[DFT-PBE] Y₂BiNbO₇ [Imma]: unit cell volume = 620.1 Å³, number of formula units Z = 4
[DFT-r2SCAN] Zr15C13O4 [P-3m1]: unit cell volume (32 atoms) = 420.2 Å³, volume per atom = 13.13 Å³
[revTPSS] face-centered cubic Ba: unit cell volume = 249.1 Å³, number of atoms in the cell = 4
[rev-vdW-DF2] MgSn₃O₄ [I4mm]: unit cell volume = 282.2 Å³, number of formula units Z = 2
[DFT-r2SCAN] B19 TiPt: unit cell volume (Z = 2) = 61.80 Å³, volume per atom = 15.45 Å³
[DFT-r2SCAN] Ta2Zn2N [P-3m1]: unit cell volume = 69.40 Å³, number of formula units Z = 1
[r2SCAN+D3(BJ)-ATM] cuprite-type Ag₂O: unit cell volume = 106.4 Å³, number of atoms in the cell = 6, volume per atom = 17.74 Å³
[DFT-r2SCAN] Ag₂Au₃Zn₄ [C2/m]: unit cell volume = 284.9 Å³, number of atoms in the cell = 18, volume per atom = 15.83 Å³
[LC-ωPBE] MgCd₃Te₄ [Amm2]: unit cell volume (16 atoms) = 530.3 Å³
[MACE-MPA-0 (machine-learned potential)] Zr2Sn [I4/mcm]: unit cell volume = 273.4 Å³, number of formula units Z = 4
[DFT (LDA)] ScTe [P6₃/mmc]: unit cell volume = 190.0 Å³, number of formula units Z = 4
[rigid-ion Morse (force field)] ZrGe2SiO8 [Pm]: unit cell volume (Z = 1) = 119.4 Å³